Simulation summary

melilite-type CoBa2Ge2O7, temperature: 600 K by r²SCAN+U → upper cut-off frequency enclosing 50% of the integrated spectral thermal conductivity κ(ω) 38 cm⁻¹, upper cut-off frequency enclosing 90% of the integrated spectral thermal conductivity κ(ω) 314 cm⁻¹